{"formula": "cubic CsReO4", "sg": "F-43m, cubic", "xc": "PBE0", "volume of the unit cell [Å³]": 619.4, "number of formula units Z": 4}
{"formula": "orthorhombic LaY2Fe", "sg": "Pnma, orthorhombic", "xc": "r2SCAN", "volume of the unit cell [Å³]": 448.5, "number of atoms in the cell": 16}
{"formula": "monoclinic Sr4GeSI2", "sg": "P2/m, monoclinic", "xc": "PET-OMat-S (machine-learned potential)", "volume of the unit cell [Å³]": 289.5, "number of atoms in the cell": 8}
{"formula": "rhombohedral CaTcO3", "sg": "R-3c, rhombohedral", "xc": "r2SCAN", "volume of the unit cell (hexagonal axes, 30 atoms) [Å³]": 350.4}
{"formula": "monoclinic FePdCl6", "sg": "C2, monoclinic", "xc": "r²SCAN+U+rVV10", "volume of the unit cell [Å³]": 372.2, "number of atoms in the cell": 16, "volume per atom [Å³]": 23.26}
{"formula": "tetragonal BaAg2SiSe4", "sg": "I-42m, tetragonal", "xc": "LDA", "volume of the unit cell (16 atoms) [Å³]": 391.9, "volume per atom [Å³]": 24.50}
{"formula": "trigonal In2Al2PBi3", "sg": "P3m1, trigonal", "xc": "HSE06", "volume of the unit cell (8 atoms) [Å³]": 254.1}
{"formula": "monoclinic CuAgIn2Te4", "sg": "Pm, monoclinic", "xc": "PBEsol", "volume of the unit cell [Å³]": 251.3, "number of formula units Z": 1}
{"formula": "rhombohedral ScRhH6", "sg": "R-3m, rhombohedral", "xc": "PET-OMat-S (machine-learned potential)", "volume of the unit cell (hexagonal axes, 24 atoms) [Å³]": 176.9}
{"formula": "monoclinic KB3O5", "sg": "P21/c, monoclinic", "xc": "HSE06", "volume of the unit cell (108 atoms) [Å³]": 1324}
{"formula": "Ta2Ti2Cu3", "sg": "P3m1", "xc": "HISS", "volume of the unit cell (Z = 1) [Å³]": 104.2, "volume per atom [Å³]": 14.88}
{"formula": "tetragonal Pd5SnPb", "sg": "P4/mmm, tetragonal", "xc": "PET-MAD-S 1.6 (machine-learned potential)", "volume of the unit cell [Å³]": 125.9, "number of atoms in the cell": 7}
{"formula": "monoclinic ordered Mg0.25Zn0.75O", "sg": "Pm, monoclinic", "xc": "PBEsol", "volume of the unit cell (8 atoms) [Å³]": 94.43}
{"formula": "BeCd3Te4", "sg": "I-42m", "xc": "HSE06", "volume of the unit cell (Z = 2) [Å³]": 503.9}
{"formula": "half-Heusler TiIrAs", "sg": "F-43m, cubic", "xc": "vdW-DF-C09", "volume of the unit cell [Å³]": 205.5, "number of formula units Z": 4}
{"formula": "cubic MgTiPd2", "sg": "Fm-3m, cubic", "xc": "SevenNet-0 (machine-learned potential)", "volume of the unit cell [Å³]": 257.4, "number of formula units Z": 4}